| compound | case | functional | remark | result |
|---|---|---|---|---|
| amorphous Si3N4 | H on N's site | hybrid DFT (HSE06) | this method failed its lab check in oxides; a learned potential made the glass | σ of ε(+2/+1) − E_VBM over sites 0.45 eV; σ of ε(+1/0) − E_VBM over sites 0.51 eV; σ of ε(+2/0) − E_VBM over sites 0.44 eV |
| a-O66.67Ti33.33 | interstitial copper atom (Cu_i) | hybrid DFT (HSE06) | this method failed its lab check; a learned potential made the glass | σ of ε(+3/+2) − E_VBM over sites 0.15 eV; σ of ε(+2/+1) − E_VBM over sites 0.15 eV |